First-principles data

Compound  Space group  Functional  Remark  Longitudinal speed of sound [km/s]  Minimum lattice thermal conductivity [W/(m·K)]
intermetallic RhPd3In4  No. 123  r²SCAN  metallic, and in good metals electrons carry most of the heat  4.09  0.61